Crystal & Symmetry & Case & Theory & ω at 50% κ_ph accumulation [cm⁻¹] & ω at 90% κ_ph accumulation [cm⁻¹] \\
\hline
zinc-blende GaAs & F-43m & at 300 K & r²SCAN & 62 & 132 \\